Computed values

SrCaPb2TeS3 (space group Pm)
functional: HSE
average bond length from S to its 6 closest atoms: 3.034 Å